DFT results

crystal & space group & method & remark & result \\
\hline
Cl$_{2}$INa & P6$_{3}$/mmc & r²SCAN+SOC & - & volume of the conventional unit cell (8 atoms) 256.4 Å³; volume per atom 32.05 Å³ \\
calcium titanate-type magnesium aluminate & - & r²SCAN0 & - & volume of the conventional unit cell 233.6 Å³; number of atoms in the cell 28 \\
CGaNZr & R3m & r²SCAN & - & volume of the conventional unit cell (hexagonal axes) 158.6 Å³; number of atoms in the cell 12; volume per atom 13.22 Å³ \\
Ga$_{2}$Pt$_{2}$Y & I4/mmm & PET-OMat-S (machine-learned potential) & - & volume of the conventional unit cell 184.2 Å³; number of atoms in the cell 10 \\
CaPdCl6 & R-3m & r²SCAN+D3(BJ) & - & volume of the conventional unit cell (hexagonal axes) 672.1 Å³; number of atoms in the cell 24 \\
Ta5B3N & P21/m & r²SCAN & - & volume of the conventional unit cell 215.1 Å³; number of atoms in the cell 18; volume per atom 11.95 Å³ \\
GaIn$_{3}$O & Pm-3m & TM & - & volume of the conventional unit cell 103.2 Å³; number of atoms in the cell 5 \\
AgIO$_{4}$ (silver periodate) & I-42m & r²SCAN+rVV10 & - & volume of the conventional unit cell 182.9 Å³; number of atoms in the cell 12 \\
HfTiO4 & Pc & GGA-PBEsol & - & volume of the conventional unit cell (12 atoms) 136.7 Å³ \\
Pb$_{3}$S$_{6}$Sn$_{2}$Zn & P4mm & PET-MAD-S 1.6 (machine-learned potential) & - & volume of the conventional unit cell 300.7 Å³; number of atoms in the cell 12 \\
Ca3LaAsTe2Se & R3m & r²SCAN+rVV10 & - & volume of the conventional unit cell (hexagonal axes) 716.2 Å³; number of formula units Z 3 \\
InGa2ScN4 & P3m1 & CHGNet 0.3.0 (machine-learned potential) & - & volume of the conventional unit cell 107.8 Å³; number of formula units Z 1 \\
Al$_{2}$Co$_{3}$Sc & P-3m1 & GGA-PBE & - & volume of the conventional unit cell 76.44 Å³; number of formula units Z 1; volume per atom 12.74 Å³ \\
Ge3Si3N8 & C2 & PET-OMAD-S (machine-learned potential) & - & volume of the conventional unit cell (28 atoms) 292.1 Å³ \\
antifluorite sodium sulfide & - & GGA-PBEsol & - & volume of the conventional unit cell 275.4 Å³; number of atoms in the cell 12 \\
NiAl (nickel monoaluminide) & R-3m & GGA-PBE & - & volume of the conventional unit cell (hexagonal axes, Z = 3) 75.64 Å³; volume per atom 12.61 Å³ \\
B2 TaW & - & PET-OMat-S (machine-learned potential) & - & volume of the conventional unit cell (Z = 1) 34.16 Å³ \\
Si3Ge2C3 & C2 & GFN1-xTB (tight binding) & - & volume of the conventional unit cell (Z = 2) 227.1 Å³; volume per atom 14.19 Å³ \\
Cd$_{6}$MgTe$_{7}$ & R3m & SOGGA11 & - & volume of the conventional unit cell (hexagonal axes, Z = 3) 1606 Å³ \\
Ba$_{2}$MnO$_{6}$Ti & P4/mmm & GGA-PBEsol & not the ground state & volume of the conventional unit cell 122.4 Å³; number of formula units Z 1 \\
CaSiP2 & I-42d & r²SCAN+rVV10 & - & volume of the conventional unit cell 341.1 Å³; number of atoms in the cell 16; volume per atom 21.32 Å³ \\
IrMnTaTi & F-43m & GGA-PBEsol & - & volume of the conventional unit cell 229.9 Å³; number of formula units Z 4; volume per atom 14.37 Å³ \\
BeZn2SSe2 & Imm2 & MACE-MPA-0 (machine-learned potential) & - & volume of the conventional unit cell (Z = 2) 244.7 Å³ \\
KLaO$_{6}$Sn$_{2}$ & I-42m & GGA-PBEsol & - & volume of the conventional unit cell (Z = 2) 263.3 Å³ \\
cooperite (platinum(II) sulfide) & - & GFN1-xTB (tight binding) & doubtful: it relaxed to a cell whose proportions differ from the given one's by over 8% & volume of the conventional unit cell (Z = 2) 74.54 Å³ \\
La2Au6Al & P-3m1 & GGA-PBEsol & - & volume of the conventional unit cell 188.5 Å³; number of atoms in the cell 9; volume per atom 20.94 Å³ \\
Y4AlN5 & R-3m & BLYP & - & volume of the conventional unit cell (hexagonal axes) 420.7 Å³; number of atoms in the cell 30 \\
GaS$_{4}$Se$_{4}$Ta$_{4}$ & F-43m & HSE & - & volume of the conventional unit cell (52 atoms) 1092 Å³ \\
delafossite ScCuO2 & R-3m & GGA-PBEsol & - & volume of the conventional unit cell (hexagonal axes) 151.3 Å³; number of atoms in the cell 12 \\
NiGa$_{2}$O$_{4}$ (nickel gallate) & R3m & r²SCAN+U & - & volume of the conventional unit cell (hexagonal axes, Z = 6) 429.7 Å³; volume per atom 10.23 Å³ \\
H$_{3}$PdTa$_{3}$ & Pmma & GGA-PBE & - & volume of the conventional unit cell 150.5 Å³; number of atoms in the cell 14; volume per atom 10.75 Å³ \\
O$_{6}$Sn$_{2}$TiZr & P4mm & SevenNet-0 (machine-learned potential) & - & volume of the conventional unit cell 142.7 Å³; number of atoms in the cell 10 \\